| formula | symmetry | method | volume of the unit cell [Å³] | number of formula units Z |
|---|---|---|---|---|
| tetragonal Sr2ZrTiO6 | P4mm, #99 | DFT (r2SCAN) | 132.5 | 1 |
| hexagonal YIr2Al3 | P6/mmm, #191 | DFT (r2SCAN) | 102.3 | 1 |